Computed values

- KUO2S (P4mm): r²SCAN m*_DOS (electrons) 8.3 m0, effective density of states in the conduction band at 300 K 6.1e+20 cm^-3, separation between the lowest conduction band and the next one of the same spin 0.05 eV, DOS effective mass m*_DOS (holes) 46 m0, effective density of states in the valence band at 300 K 7.9e+21 cm^-3, energy separation to the next valence band of the same spin 0.68 eV
- FrScSe2 (P63/mmc): r²SCAN average volume per atom 30.1 A^3/atom